At the LDA level, B4 N1 P3 (P-43m) shows a unit cell volume of 78.61 Å³ and a number of atoms in the cell of 8.
According to GGA-PBEsol, NiSi3 (R3m) has a unit cell volume (hexagonal axes, Z = 6) of 355.0 Å³ and a volume per atom of 14.79 Å³.
According to r2SCAN+rVV10, CsCdCmTe3 (Cmcm) has a unit cell volume of 904.6 Å³ and a number of atoms in the cell of 24.
At the r2SCAN+D3(BJ)-ATM level, Ba3 Sn2 Te7 (I4/mmm) shows a conventional cell volume of 899.0 Å³, a number of atoms in the cell of 24 and a volume per atom of 37.46 Å³.